Calculated properties

Cs3MoF7 (space group P4/mbm) by r2SCAN+U shifted to the HSE06 gap → n(E ⊥ c) at 589 nm 1.58, refractive index n in the crystallographic c direction at λ = 589 nm 1.59
AlIr₂SbTa₂ (space group No. 122) by r2SCAN shifted to the HSE06 gap → n(E ⊥ c) at 589 nm 4.85, refractive index n in the crystallographic c direction at λ = 589 nm 5.05
AgSe₃SnY (space group No. 63) by r2SCAN shifted to the HSE06 gap → refractive index for 589 nm light polarised parallel to the a-axis 4.09, b-axis refractive index at 589 nm 3.97, refractive index n in the crystallographic c direction at λ = 589 nm 3.72
Bi₂InS₆Tl₃ (space group No. 12) by r2SCAN shifted to the HSE06 gap + spin-orbit coupling → b-axis refractive index at 589 nm 4.07, refractive index at 589 nm in a direction 22° from the a axis 4.08, refractive index at 589 nm at 40° to the c axis 4.40
CeK₂MgTe₄ (space group No. 10) by r2SCAN+rVV10 shifted to the HSE06 gap → refractive index at 589 nm approximately along c* 2.77, refractive index at 589 nm in a direction 7° from the a axis 3.37, b-axis refractive index at 589 nm 3.41
InO₆OsSr₂ (space group No. 14) by r2SCAN shifted to the HSE06 gap → refractive index at 589 nm approximately along c* 2.23, refractive index at 589 nm in a direction 32° from the a axis 2.24, RI at 589 nm (vibration direction 32° from b) 2.28
Br₅KMnSr (space group No. 15) by r2SCAN+U+rVV10 shifted to the HSE06 gap → RI (589 nm, ⊥ bc plane) 1.71, b-axis refractive index at 589 nm 1.73, refractive index n in the crystallographic c direction at λ = 589 nm 1.73
BrCl₂ITi₂ (space group No. 31) by r2SCAN+U+rVV10 shifted to the HSE06 gap → refractive index for 589 nm light polarised parallel to the a-axis 2.07, b-axis refractive index at 589 nm 2.09, refractive index n in the crystallographic c direction at λ = 589 nm 1.95
stannite CoCu₂S₄Sn by r2SCAN shifted to the HSE06 gap → n(E ⊥ c) at 589 nm 3.71, refractive index n in the crystallographic c direction at λ = 589 nm 4.39
AcHO₅Pu (space group No. 15) by r2SCAN shifted to the HSE06 gap → b-axis refractive index at 589 nm 2.06, refractive index at 589 nm at 49° to the c axis 2.19, refractive index at 589 nm in a direction 40° from the a axis 2.24
O₉Ta₂Zn₄ (space group No. 165) by r2SCAN shifted to the HSE06 gap → n(E ⊥ c) at 589 nm 2.12, refractive index n in the crystallographic c direction at λ = 589 nm 2.02
AlMo₂O₈Rb (space group No. 164) by r2SCAN shifted to the HSE06 gap → n(E ⊥ c) at 589 nm 1.85, refractive index n in the crystallographic c direction at λ = 589 nm 1.89